Calculated properties

Fe3 O8 V1 Zn2 (space group C2/m, #12), (1 0 0) surface plane, terminated by Zn over Fe2O4, from the bulk band edges; r2SCAN+U; surface electron affinity (EA) 3.36 eV
SnSiS3 (space group P21/c), (010) surface, ending in S over Sn, from the bulk band edges; HSE06; surface electron affinity (EA) 3.61 eV
C8H16FeN4Na2O4S2 (space group P2_1/c, #14), (0 0 1) surface plane, terminated by 2 H (out of CH2) over C (out of CH2), H, H, HN, H, H, CO, C, S, HO, N, C, Na2Fe, C, N, HO, S, C, CO, H, H, HN, H, H, CH2, CH2 and H, from the bulk band edges; HSE06; surface electron affinity (EA) 0.65 eV
O3 Sn1 Ti1 (space group P2_1/m, #11), (1 1 1) surface plane, terminated by Sn (out of SnO) over O, O, O (out of SnO) and Ti, from the bulk band edges; r2SCAN+rVV10; surface electron affinity (EA) 3.07 eV